Within DFT (PBEsol), MoHfN$_2$ in P$\bar{3}$m1 is found to have a volume of the unit cell of 84.36 Å³ and a number of formula units Z of 2.
Within MACE-MPA-0 (machine-learned potential), Pd$_3$Ca$_2$Ba$_2$MgO$_8$ in P4/mmm is found to have a cell volume of 261.1 Å³ and a number of atoms in the cell of 16.
Within DFT (r2SCAN), Zn$_2$PtHf in F$\bar{4}$3m is found to have a conventional cell volume of 253.9 Å³ and a number of atoms in the cell of 16.
AgCuBr$_2$ in R3m was studied in SevenNet-l3i5 (machine-learned potential), where its unit cell volume (hexagonal axes) equals 325.8 Å³ and its number of atoms in the cell equals 12.
Li2AlB in F-43m was studied in DFT (PBE), where its unit cell volume (16 atoms) equals 171.4 Å³ and its volume per atom equals 10.71 Å³.
Within WC, BaBi2Pb in P4/mmm is found to have a volume of the unit cell (4 atoms) of 130.4 Å³.
Pt$_2$PaTh in P2$_1$/c was studied in DFT (r2SCAN), where its unit cell volume (16 atoms) equals 373.8 Å³.
CdSn$_7$O$_8$ in Cm was studied in rev-vdW-DF2, where its volume of the unit cell (Z = 2) equals 555.8 Å³.
RhPt$_4$ in I4/m was studied in DFT (r2SCAN), where its volume of the unit cell equals 150.2 Å³ and its number of formula units Z equals 2.
Within DFT (r2SCAN), Ni$_3$Si$_4$ in C2/m is found to have a conventional cell volume (Z = 2) of 174.9 Å³.
Within DFT (PBEsol), NbTaC$_2$ in Pmm2 is found to have a unit cell volume (4 atoms) of 45.36 Å³ and a volume per atom of 11.34 Å³.
Within DFT (r2SCAN), antifluorite rubidium telluride in Fm$\bar{3}$m is found to have a volume of the conventional unit cell of 626.9 Å³ and a number of formula units Z of 4.
Al$_6$P$_5$As in P3m1 was studied in MACE-MPA-0 (machine-learned potential), where its conventional cell volume equals 253.0 Å³, its number of atoms in the cell equals 12 and its volume per atom equals 21.09 Å³.
K2ZrSi3O9 in P63/m was studied in DFT (r2SCAN), where its cell volume V (30 atoms) equals 425.7 Å³.
Within DFT (r2SCAN), TaHfB$_4$ in P6/mmm is found to have a unit cell volume of 56.78 Å³ and a number of formula units Z of 1.
Within vdW-DF, SiO2 in I41/amd is found to have a conventional cell volume (12 atoms) of 108.6 Å³ and a volume per atom of 9.053 Å³.